Computed values

Task: estimate the r²SCAN with hybrid band edges result for a-Si0.8Ca0.2O1.8 on 4H-SiC (remark: a learned potential made the glass).
Answer: hole barrier height 2.568 eV

Task: estimate the r²SCAN result for CuMgSr in P-62m.
Answer: V/N 26 A^3/atom

Task: estimate the r²SCAN+rVV10 result for amorphous Ti65Zr35 oxide (remark: a learned potential made the glass).
Answer: mass density ρ_m 4.53 g/cm3

Task: estimate the HSE result for P vacancy in RuP3 in P-1 (site 2i at 0.16 0.78 0.34) (remark: further charges may be stable).
Answer: (0/1+) thermodynamic transition level above the valence band edge 0.91 eV, donor ionization energy (0/1+) 1.02 eV, acceptor ionization energy (1−/0) 1.17 eV, (1−/0) thermodynamic transition level below the conduction band edge 0.75 eV, (2−/1−) thermodynamic transition level above the valence band edge 1.55 eV and (2−/1−) thermodynamic transition level below the conduction band edge 0.38 eV

Task: estimate the r²SCAN+rVV10 result for AuLa4S2Se in P2/m.
Answer: partial DOS of La 5d states at E_F per eV and La atom 1.09, partial DOS of La 4f states at E_F per eV and La atom 0.15, partial DOS of Au 5d states at E_F per eV and Au atom 0.069, partial DOS of Se 4p states at E_F per eV and Se atom 0.075 and partial DOS of S 3p states at E_F per eV and S atom 0.12

Q: What does r²SCAN give for ordered Mg0.5Zn0.5Te in R3m (remark: signs depend on the cell's orientation)?
A: The nonlinear optical coefficient d22 is -26.8 pm/V, the nonlinear optical coefficient d33 is 26.3 pm/V and the nonlinear optical coefficient d31 is -15.6 pm/V.

Task: estimate the r²SCAN result for ordered La2AgGa0.5Al0.5 in R-3m.
Answer: ΔH_f -0.4 eV per atom

Q: What does r²SCAN give for CaO6RuZr in P-31c?
A: The mean on-site force constant Φ_ii of Ca is 95 N/m, the mean on-site force constant Φ_ii of Zr is 225 N/m, the mean on-site force constant Φ_ii of Ru is 581 N/m and the mean on-site force constant Φ_ii of O is 182 N/m.

Task: estimate the r²SCAN result for wurtz-kesterite Ag2S4SiZn (remark: signs depend on the cell's orientation).
Answer: electronic EO coefficient r11^el 1.54 pm/V, electronic EO coefficient r21^el -0.64 pm/V, electronic EO coefficient r62^el -0.61 pm/V, electronic EO coefficient r53^el -0.58 pm/V, electronic EO coefficient r31^el -0.59 pm/V and electronic EO coefficient r23^el 0.61 pm/V

Q: What does HSE give for GeLa2NiO6 in C2/m?
A: The computed energy band gap is 4.8 eV.

Q: What does r²SCAN give for F6MgRa2 in I4/mmm?
A: The electron band mass is 0.43 mₑ.

Q: What does r²SCAN+rVV10 give for Ba2NpS6 in P4_2/nmc?
A: The Np local moment is 2.92 Bohr magnetons.

Task: estimate the r²SCAN result for L12 titanium trialuminide.
Answer: stiffness coefficient c11 208 GPa, stiffness coefficient c12 70.2 GPa and stiffness coefficient c44 86.2 GPa

Q: What does r²SCAN give for Ti3Pt2In3 in P-62m?
A: The density of states at the Fermi energy including spin-orbit interaction is 0.34 per eV per atom.

Task: estimate the GGA-PBEsol result for BaNi in P6_3/mmc (remark: doubtful).
Answer: mean magnitude of the group velocity on the Fermi surface 2.334 10⁵ m/s

Q: What does GGA-PBEsol give for Ge4Mg3Sr5 in P-43m?
A: The aggregate shear-wave velocity V_S is 1.948 km/s and the Debye temperature (elastic) is 208.5 K.